DFT results

Q: What does DFT (r2SCAN) give for lithium manganate (I4$_{1}$/amd, #141)?
A: The net magnetic moment μ is 0.00 μB/atom.

Q: What does DFT (r2SCAN) give for HfTa2Cr8Al (P3m1)?
A: The net magnetic moment μ is 0.00 μB/atom.

Q: What does DFT (r2SCAN) give for CoGaAl2 (P63cm)?
A: The net magnetic moment μ is 0.00 μB/atom.

Q: What does DFT (r2SCAN) give for Rh$_{2}$ZnGa (Fm-3m, #225)?
A: The net magnetic moment μ is 0.00 μB/atom.